When BaMoO3Br2 [Cm] is calculated with r2SCAN+rVV10, the volume of the conventional unit cell (14 atoms) is 297.5 Å³.
We ran LDA on LuF3 [P-3m1] and found that its conventional cell volume is 52.74 Å³ and its number of formula units Z is 1.
When Cu2F4OV [Cmcm] is calculated with PBE+U, the unit cell volume is 432.3 Å³ and the number of formula units Z is 4.
We ran r2SCAN+D4 on Mo2Se6W [P-62m] and found that its volume of the unit cell (Z = 1) is 204.3 Å³.
When Al2GaP3 [R3] is calculated with LC-ωPBE, the cell volume (hexagonal axes) is 715.2 Å³ and the number of formula units Z is 6.
We ran PBEsol on RhTe2 [Pnnm] and found that its unit-cell volume (6 atoms) is 140.6 Å³ and its volume per atom is 23.44 Å³.
We ran r2SCAN on NiO2Pd [P6_3/mmc] and found that its cell volume V (8 atoms) is 85.20 Å³.
We ran PET-MAD-S 1.6 (machine-learned potential) on AsCa2ClMg2Se2 [Imm2] and found that its unit-cell volume (16 atoms) is 378.8 Å³.
When Al6N5Sb [Cm] is calculated with MACE-MPA-0 (machine-learned potential), the unit cell volume (Z = 2) is 328.5 Å³ and the volume per atom is 13.69 Å³.
We ran rev-vdW-DF2 on Br3IRb4 [Pm-3m] and found that its volume of the unit cell is 343.8 Å³ and its number of formula units Z is 1.
When CoGaNi2 [P4/mmm] is calculated with r2SCAN, the cell volume is 45.30 Å³ and the number of atoms in the cell is 4.
We ran PBE on CaH2 [P4_2/mnm] and found that its cell volume V (6 atoms) is 92.01 Å³.